Simulation summary

When Se₄SnZr [No. 44] is calculated with HSE06 with spin-orbit coupling, the spin splitting at the conduction edge in HSE06 is 28 meV, the band gap with spin-orbit coupling in HSE06 is 0.38 eV, the spin splitting at the valence edge in HSE06 is 55 meV, the excess of the least direct gap over the band gap with spin-orbit coupling in HSE06 is 0.77 eV and the valley splitting of the valence edge in HSE06 is 0.000 meV.
We ran HSE06 with spin-orbit coupling on C₃ClIrO₃ [No. 28] and found that its spin splitting at the conduction edge in HSE06 is 185 meV, its linear coefficient of the conduction edge's spin splitting in HSE06 is 1.09 eV Å, its share of Rashba's pattern in the conduction edge's spins in HSE06 is 51 %, its share of the conduction edge's spins on one axis in HSE06 is 100 %, its overall share of the conduction edge's spins on one axis in HSE06 is 100 % and its valley splitting of the valence edge in HSE06 is 0.000 meV.